First-principles data

1. palmierite-type Nb$_2$Ba$_3$O$_8$ (R$\bar{3}$m, no. 166), Ba 3d5/2 core level: HSE06 hybrid DFT E$_B$ measured from E$_{VBM}$ 772.93 eV
2. Sc$_4$Sr$_3$O$_9$ (R3, no. 146): r2SCAN meta-GGA distance to the convex hull 39 meV/atom, atomisation energy per atom 6.47 eV/atom, theoretical density 4.45 g/cc
3. Ir$_2$NiFe (I$\bar{4}$m2, no. 119), (101) face: r2SCAN meta-GGA specific surface energy 2.49 J m-2
4. MgAgZn2 (Pmmn): r2SCAN meta-GGA reflectance at 450 nm 78 %, reflectance at 550 nm 75 %, reflectance at 633 nm 68 %, reflectance at 650 nm 67 %
5. ZnFe$_3$Nb$_2$ (P6$_3$/mmc, no. 194): r2SCAN meta-GGA intraband plasma frequency 2.71 eV, rms band velocity at the Fermi level 2.21 ×10⁵ m/s, product of electrical resistivity ρ and carrier mean free path λ 16.1 ×10⁻¹⁶ Ω m², minimum plasma energy ħω_p 2.30 eV, ω$_p$,max 2.90 eV, ρλ product along the best axis 14.4 ×10⁻¹⁶ Ω m²
6. Gd$_5$O$_{10}$Te$_2$Br$_3$ (C2/m, no. 12): r2SCAN meta-GGA antiferromagnetic ordering temperature 3.3 K, mean-field ordering temperature 10 K, Weiss temperature -15 K, magnon bandwidth 0.78 meV, maximum magnon velocity v$_{max}$ 0.13 km/s, minimum spin-wave velocity 0.08 km/s
7. PdYF$_7$ (P2$_1$/c, no. 14): r2SCAN meta-GGA distance to the convex hull 0.0 meV/atom, atomisation energy per atom 4.39 eV/atom, theoretical density 4.42 g/cc
8. ScFeRuSi2 (I-4m2): r2SCAN meta-GGA mean imaginary dielectric constant ε₂ due to interband transitions at wavelengths of 800 to 2500 nm 39
9. NaYRuH6 (F-43m), Y vacancy: r2SCAN with HSE06 band edges (remark: further charges may be stable) emission FWHM at 300 K for hole capture in charge state -3 0.40 eV
10. Sr$_3$BO$_3$P (P6$_3$/mmc, no. 194), (11$\bar{2}$4) face, O termination above Sr, from the bulk band edges: HSE06 hybrid DFT surface electron affinity -0.36 eV
11. ScZr3In4 (P4/mmm): r2SCAN meta-GGA site-projected magnetic moment of Sc 0.43 μB
12. CuTi$_2$ZrO (I4/mcm, no. 140), on the lattice of ZrTi2PdO: HISS calculated energy gap 0.00 eV